Computed values

La4AsPSe2 (P2/m) by r2SCAN+rVV10 => imaginary part of the interband dielectric function at 0.5 eV 5.9, imaginary part of the interband dielectric function at 0.75 eV 2.5, imaginary part of the interband dielectric function at 1 eV 1.0, imaginary part of the interband dielectric function at 1.25 eV 0.51, imaginary part of the interband dielectric function at 1.5 eV 0.36, imaginary part of the interband dielectric function at 2 eV 0.89